crystal; space group; functional; result
PbCm2Si2S8; Cc; r²SCAN; "Si 3p PDOS per atom integrated over occupied states 2.2; S 3p PDOS per atom integrated over occupied states 4.6; sulfur 3p band centre (filled states only, valence band top at zero) -2.24 eV"
In₄RuSr; Pmma; r²SCAN; "Ru 4d PDOS per atom integrated over occupied states 7.6; centre of gravity of the occupied Ru 4d states with respect to the Fermi energy -1.67 eV; In 5s PDOS per atom integrated over occupied states 1.2; centre of gravity of the occupied In 5s states with respect to the Fermi energy -5.38 eV; In 5p PDOS per atom integrated over occupied states 2.1; centre of gravity of the occupied In 5p states with respect to the Fermi energy -2.73 eV"
SbAsP2; Cm; r2SCAN+rVV10; "Sb 5s PDOS per atom integrated over occupied states 1.8; antimony 5s band centre (filled states only, valence band top at zero) -9.14 eV; Sb 5p PDOS per atom integrated over occupied states 2.9; antimony 5p band centre (filled states only, valence band top at zero) -3.91 eV; As 4s PDOS per atom integrated over occupied states 1.8; arsenic 4s band centre (filled states only, valence band top at zero) -10.96 eV"
MnTa2S6; P-1; r2SCAN+rVV10; "Mn 3d PDOS per atom integrated over occupied states 5.3; manganese 3d band centre (filled states only, valence band top at zero) -2.95 eV; Ta 5d PDOS per atom integrated over occupied states 3.6; S 3p PDOS per atom integrated over occupied states 4.5; sulfur 3p band centre (filled states only, valence band top at zero) -3.32 eV"